Sc2Ga3N5 (Imm2) by TASK -> directional harmonic mean hole mass ⟨1/m_h*⟩⁻¹ 0.996 m_0
GaBi2S4I (C2/m, no. 12), at the lattice parameters of Bi2InS4I by HLE17 (remark: doubtful) -> directional harmonic mean hole mass ⟨1/m_h*⟩⁻¹ 1.046 m_0
SnMgPAs (Cc, no. 9) by MGGAC -> directional harmonic mean hole mass ⟨1/m_h*⟩⁻¹ 0.354 m_0
Ga3Al5PAs7 (Pm), -0.8% uniaxial strain along [001] by r2SCAN meta-GGA -> directional harmonic mean hole mass ⟨1/m_h*⟩⁻¹ 0.244 m_0, energy relative to the unstrained structure 0.654 meV per atom, axial stress under uniaxial loading (tensile positive) -1.121 GPa
NaHSe (P4/nmm, no. 129) by r²SCAN+D3(BJ) -> directional harmonic mean hole mass ⟨1/m_h*⟩⁻¹ 1.120 m_0, median optical transition energy 7.089 eV
Li5NI2 (Immm) by PBEsol+D3(BJ) (remark: doubtful) -> directional harmonic mean hole mass ⟨1/m_h*⟩⁻¹ 2.518 m_0
Mn2GeI6 (C2/m, no. 12) by HISS -> directional harmonic mean hole mass ⟨1/m_h*⟩⁻¹ 0.710 m_0, largest on-site spin moment 4.736 Bohr magnetons
BaKSF (P4/nmm, no. 129) by r²SCAN+D4 -> directional harmonic mean hole mass ⟨1/m_h*⟩⁻¹ 1.733 m_0
C16H6Cl2N4 (P21/c), at 4 GPa by DFT-LDA -> directional harmonic mean hole mass ⟨1/m_h*⟩⁻¹ 1.461 m_0
CuAgCdGeS2Te2 (C2) by mTASK (remark: doubtful) -> directional harmonic mean hole mass ⟨1/m_h*⟩⁻¹ 0.329 m_0
GaAl2Se3 (C2/m), on the lattice of GaAl2Te3 by r²SCAN-L -> directional harmonic mean hole mass ⟨1/m_h*⟩⁻¹ 1.568 m_0
MnGe2O5 (P-1, no. 2) by DFT (PBEsol) (remark: not the ground state; doubtful: the gap is so narrow that the bands may be inverted) -> directional harmonic mean hole mass ⟨1/m_h*⟩⁻¹ 4.236 m_0